With r2SCAN, we obtain for KN5 (Pnma) an electron effective mass m* of 11.00 mₑ. With r2SCAN, we obtain for the Mo3Os–H-terminated diamond(100) interface an interfacial energy σ of 3.19 J m⁻².